Simulation summary

Task: estimate the GGA-PBE result for HfNbO₄ (#115).
Answer: volume of the conventional unit cell (6 atoms) 65.49 Å³ and volume per atom 10.91 Å³

Task: estimate the GGA-PBE result for CoPt₂Cu (#187).
Answer: volume of the conventional unit cell 55.34 Å³, number of formula units Z 1 and volume per atom 13.83 Å³

Task: estimate the PET-OMAD-S (machine-learned potential) result for Al4P2AsSb (P-42m).
Answer: volume of the conventional unit cell (8 atoms) 184.2 Å³

Task: estimate the r2SCAN+rVV10 result for HfZnNi (#107).
Answer: volume of the conventional unit cell (6 atoms) 89.07 Å³

Task: estimate the MACE-MPA-0 (machine-learned potential) result for La2CoIr3B4C2 (P42/mcm).
Answer: volume of the conventional unit cell (Z = 2) 306.6 Å³ and volume per atom 12.78 Å³

Q: What does HSE give for Pb₃TiO₆ (#146)?
A: The volume of the conventional unit cell (hexagonal axes, 30 atoms) is 573.6 Å³ and the volume per atom is 19.12 Å³.

Q: What does GGA-PBE give for Co3NiHf4 (Im-3m)?
A: The volume of the conventional unit cell is 254.9 Å³ and the number of formula units Z is 2.

Task: estimate the DFT-LDA result for titanium monophosphide (TiP) (#187).
Answer: volume of the conventional unit cell 29.90 Å³ and number of formula units Z 1

Q: What does r2SCAN+rVV10 give for La₃Th (#139)?
A: The volume of the conventional unit cell is 272.1 Å³ and the number of formula units Z is 2.

Q: What does r²SCAN give for Cs₂PbGeO₄ (#5)?
A: The volume of the conventional unit cell is 394.4 Å³, the number of atoms in the cell is 16 and the volume per atom is 24.65 Å³.

Q: What does GGA-PBEsol give for Hg₂Zn₃S₄Se (#160)?
A: The volume of the conventional unit cell (hexagonal axes, 30 atoms) is 665.2 Å³.

Q: What does DFT-LDA give for PdSiAs (#216)?
A: The volume of the conventional unit cell (12 atoms) is 205.5 Å³ and the volume per atom is 17.13 Å³.

Task: estimate the SevenNet-0 (machine-learned potential) result for TaMoCN (#160).
Answer: volume of the conventional unit cell (hexagonal axes, Z = 3) 130.5 Å³ and volume per atom 10.87 Å³

Task: estimate the r2SCAN+rVV10 result for Ba₂NiAs₂ (#12).
Answer: volume of the conventional unit cell 543.4 Å³, number of atoms in the cell 20 and volume per atom 27.17 Å³

Q: What does rVV10 give for molybdenum dinitride (MoN₂) (#187)?
A: The volume of the conventional unit cell (3 atoms) is 29.33 Å³.

Task: estimate the SevenNet-0 (machine-learned potential) result for Fe₃Ni₂ (#12).
Answer: volume of the conventional unit cell 113.5 Å³ and number of formula units Z 2

Q: What does PET-MAD-S 1.6 (machine-learned potential) give for SnC8Si3 (P3m1)?
A: The volume of the conventional unit cell is 116.2 Å³ and the number of formula units Z is 1.

Q: What does r²SCAN give for BaZnCr₂O₈ (#148)?
A: The volume of the conventional unit cell (hexagonal axes) is 479.5 Å³ and the number of formula units Z is 3.

Q: What does r2SCAN+rVV10 give for V₂WSiGe₅ (#1)?
A: The volume of the conventional unit cell (9 atoms) is 128.1 Å³.

Q: What does PET-OMat-S (machine-learned potential) give for MgCd₂BeS₄ (#156)?
A: The volume of the conventional unit cell is 179.4 Å³ and the number of atoms in the cell is 8.

Q: What does GGA-PBE give for Mn₂Co₄HgGe (#166)?
A: The volume of the conventional unit cell (hexagonal axes, 24 atoms) is 302.4 Å³.

Q: What does SevenNet-l3i5 (machine-learned potential) give for Ba₂NiO₄ (#227)?
A: The volume of the conventional unit cell (Z = 8) is 1002 Å³.

Task: estimate the r2SCAN+U result for Cs₂U₃Ti₂O₁₃ (#166).
Answer: volume of the conventional unit cell (hexagonal axes, Z = 3) 1123 Å³

Task: estimate the GGA-PBE result for Cs₆OI₄ (#167).
Answer: volume of the conventional unit cell (hexagonal axes) 3503 Å³, number of atoms in the cell 66 and volume per atom 53.08 Å³

Q: What does r²SCAN give for CaAuGaO₄ (#160)?
A: The volume of the conventional unit cell (hexagonal axes, 21 atoms) is 257.5 Å³.

Task: estimate the GGA-PBE result for Sn₂CdSeTe₂ (#156).
Answer: volume of the conventional unit cell 177.5 Å³ and number of formula units Z 1

Q: What does DFT-LDA give for Ag₂I₃ (#167) (remark: doubtful: it relaxed to a cell whose proportions differ from the given one's by over 8%)?
A: The volume of the conventional unit cell (hexagonal axes, 30 atoms) is 865.5 Å³ and the volume per atom is 28.85 Å³.

Q: What does r2SCAN+U give for MnHfN₂ (#156)?
A: The volume of the conventional unit cell (Z = 1) is 50.00 Å³ and the volume per atom is 12.50 Å³.

Task: estimate the r2SCAN+rVV10 result for ordered Mg₀.₇₅Zn₀.₂₅S (#65).
Answer: volume of the conventional unit cell (16 atoms) 273.9 Å³

Task: estimate the MACE-MPA-0 (machine-learned potential) result for Ti₂ReIr₂CoAl₂ (#115).
Answer: volume of the conventional unit cell 112.4 Å³ and number of formula units Z 1

Task: estimate the r²SCAN result for Sc2Ti2O7 (C2/m).
Answer: volume of the conventional unit cell 289.9 Å³ and number of atoms in the cell 22

Q: What does r2SCAN+rVV10 give for TlNbOF₄ (#5)?
A: The volume of the conventional unit cell is 217.4 Å³, the number of formula units Z is 2 and the volume per atom is 15.53 Å³.